Calculated properties

crystal; symmetry; method; spin contribution to the V magnetic moment [μ_B]
AsCV2 MAX phase; -; rev-vdW-DF2; 0.00
Rh2VSn; I4/mmm; r2SCAN+rVV10; 1.75
VCl3; R-3; vdW-DF3-opt2; 1.69